Crystal & Space group & Theory & Remark & Result & observed \\
\hline
monoclinic Cs$_2$KNbBr$_6$ & C2/m & r2SCAN+rVV10 & - & energy above the convex hull 46 meV/atom; cohesive energy (E$_{coh}$) 3.46 eV per atom; density 3.99 g/cm³ & - \\
Er3 S8 Tl3 U1 & R$\bar{3}$m, rhombohedral & r2SCAN+rVV10 & 4f levels left out & energy above the convex hull 27 meV/atom; density 6.61 g/cm³; M$_{tot}$ (excl. 4f) 2 μB per formula unit & - \\
rhombohedral BiMg$_2$ScO$_6$ & R3 & r2SCAN & - & energy above the convex hull 5 meV/atom; cohesive energy (E$_{coh}$) 5.16 eV per atom; density 5.74 g/cm³; ΔE$_f$ with SOC -2.440 eV per atom & - \\
CuF2·2H2O & C2/m & r2SCAN+rVV10 & - & energy above the convex hull 0.0 meV/atom; cohesive energy (E$_{coh}$) 3.68 eV per atom; density 3.15 g/cm³ & density = 2.934 g/cm³ \\
orthorhombic Cs$_2$TiTe$_3$ & Cmcm & r2SCAN+rVV10 & - & energy above the convex hull 0.0 meV/atom; cohesive energy (E$_{coh}$) 3.48 eV per atom; density 4.63 g/cm³; ΔE$_f$ with SOC -1.147 eV per atom & - \\
TlBa2InI6 & R3 & r2SCAN+rVV10 & - & energy above the convex hull 96 meV/atom; cohesive energy (E$_{coh}$) 3.23 eV per atom; density 4.51 g/cm³; ΔE$_f$ with SOC -1.380 eV per atom & - \\
monoclinic HgPtCl$_6$ & C2/c & r2SCAN+rVV10 & - & energy above the convex hull 50 meV/atom; cohesive energy (E$_{coh}$) 2.56 eV per atom; density 5.27 g/cm³; ΔE$_f$ with SOC -0.716 eV per atom & - \\
La4N2Se3 & C2/m & r2SCAN+rVV10 & - & energy above the convex hull 20 meV/atom; cohesive energy (E$_{coh}$) 5.99 eV per atom; density 5.96 g/cm³ & - \\
triclinic CuSF & P-1 & r2SCAN & - & energy above the convex hull 50 meV/atom; cohesive energy (E$_{coh}$) 3.54 eV per atom; density 4.49 g/cm³ & - \\
triclinic Cd$_3$(BO$_3$)$_2$ & P-1 & r2SCAN & - & energy above the convex hull 0.0 meV/atom; cohesive energy (E$_{coh}$) 4.88 eV per atom; density 5.61 g/cm³ & - \\
orthorhombic KBr·H$_2$O & Pmma & r2SCAN+rVV10 & - & energy above the convex hull 30 meV/atom; cohesive energy (E$_{coh}$) 3.39 eV per atom; density 2.26 g/cm³ & - \\
Tm(HCO2)3 & R3m & r2SCAN & 4f levels left out & energy above the convex hull 132 meV/atom; density 4.26 g/cm³ & - \\